Computed values

With DFT-PBEsol, we obtain for MgCuO2 (#166) a volume of the conventional unit cell (hexagonal axes, Z = 3) of 112.1 Å³.
With CHGNet 0.3.0 (machine-learned potential), we obtain for wurtzite BP a volume of the conventional unit cell of 46.78 Å³ and a number of atoms in the cell of 4.